DFT results

compound  space group  functional  remark  net magnetization [μB/atom]
half-Heusler MnIrSn  -  MS2  in its own antiferromagnetic order  0.00
InCrF3  C2/m  r2SCAN+U+rVV10  -  0.00
wurtzite manganese telluride  -  WC  not the ground state  2.45
dittmarite-type KMnPO4·H2O  -  r2SCAN+U  -  0.00